DFT results

ordered ZnTe0.75Se0.25 [P-43m, cubic], Si in an interstitial position (Si_i) by r2SCAN+rVV10 -> binding energy of a single interstitial Si atom -3.22 eV, effective volume of one added silicon atom 30.9 Å3, net cell magnetic moment change ΔM for one added Si atom 0.00 Bohr magnetons